## Ba3Pd2Cd2 (Immm)
MS-PBEl results
density of states within about 0.2 eV of the Fermi energy: 0.548 states/eV per atom